DFT results

[PET-OMat-S (machine-learned potential)] orthorhombic GaAl2P2As (space group Imm2): formation energy = -0.5 eV per atom
[r2SCAN] cubic AlSc3O (space group Pm-3m): formation energy = -1.6 eV per atom
[r2SCAN] monoclinic PdCuSe4 (space group P2/c): formation energy = -0.2 eV per atom
[r2SCAN] MgCdSe2 (space group I-42d): formation energy = -1.1 eV per atom
[r2SCAN] AuCu3-type Pb3Pu: formation energy = -0.4 eV per atom
[HSE06] Sc3MnIn2 (space group P4/mmm) (remark: doubtful): formation energy = -0.4 eV per atom
[r²SCAN+D3(BJ)] tetragonal Al3B2Sb5 (space group I-4m2) (remark: doubtful: it includes the strain energy of another functional's geometry): formation energy = 0.1 eV per atom
[r2SCAN] ZnWO4 (space group P2/c): formation energy = -2.1 eV per atom [measured: formation enthalpy = -294.6 kcal/mol (sanmartinite, 298 K)]
[r2SCAN] rhombohedral IrRh2Ni2 (space group R-3m): formation energy = 0.1 eV per atom
[r2SCAN] trigonal ZnScPS (space group P3m1): formation energy = -1.3 eV per atom
[r²SCAN+rVV10] triclinic LaCsGe2Br8 (space group P-1): formation energy = -1.3 eV per atom
[RPA@r²SCAN] ZrAlC2 (space group P4/mmm) (remark: doubtful: it includes the strain energy of another functional's geometry): formation energy = -0.1 eV per atom
[BLYP] L12 Ni3Fe (space group Pm-3m): formation energy = -0.1 eV per atom
[r2SCAN] orthorhombic V7C3 (space group Pnma): formation energy = -0.4 eV per atom
[r2SCAN] triclinic PbLi2KF8 (space group P-1): formation energy = -2.5 eV per atom
[r²SCAN+rVV10] CsSrAcBr6 (space group P-31c): formation energy = -2.2 eV per atom
[r2SCAN] Sr2Y2Sn2S (space group I4/mmm): formation energy = -1.2 eV per atom
[r²SCAN+D3(BJ)] trigonal Sn2HfS6 (space group P-31m): formation energy = -1.0 eV per atom
[r2SCAN] Y2In3 (space group Cmce): formation energy = -0.5 eV per atom
[HSE06] tetragonal RuCoMo4Nb6 (space group I4/mmm): formation energy = -0.2 eV per atom
[r2SCAN] monoclinic AuPdTe4 (space group P2/m): formation energy = -0.2 eV per atom
[SevenNet-0 (machine-learned potential)] Sn2GeTe3 (space group C2/c): formation energy = -0.2 eV per atom
[r²SCAN+rVV10] Ca2CuO2Br2 (space group I4/mmm): formation energy = -2.2 eV per atom
[LDA] tetragonal ZnCaSr3Ba (space group I4/mmm): formation energy = 0.0 eV per atom
[r2SCAN] hexagonal GaNiAgSc (space group P63mc): formation energy = -0.4 eV per atom
[r²SCAN+U] NiSn(BO3)2 (space group R-3): formation energy = -2.2 eV per atom
[HSE06] trigonal MnSrCs2Br6 (space group P-3m1): formation energy = -1.9 eV per atom
[MACE-MPA-0 (machine-learned potential)] hexagonal CuCsBr3 (space group P63/mmc): formation energy = -1.0 eV per atom
[r2SCAN] tetragonal Ni2PaDyB8 (space group I4/mmm): formation energy = -0.6 eV per atom
[r2SCAN] YRu2Al2B (space group P4/mmm): formation energy = -0.7 eV per atom
[r2SCAN] Ba2Sn0.111Zr0.889O4 (space group I4/mmm), randomly mixed alloy: formation energy = -3.3 eV per atom
[B3LYP] monoclinic Nb2Cs3AsSe11 (space group Cc): formation energy = -0.9 eV per atom